Within r2SCAN and r2SCAN+rVV10, KTbGeS4 in P21, no. 4 is found to have a refractive index with the optical electric field at polar angle 3° from the z-axis and azimuthal angle 0° from the x-axis of 1.955, a refractive index for light polarized along the b axis of 2.196 and a refractive index with the optical electric field at polar angle 87° from the z-axis and azimuthal angle 180° from the x-axis of 2.250. Within r²SCAN, chalcopyrite MgSiN2 is found to have an ordinary refractive index of 2.017 and a nc of 2.082.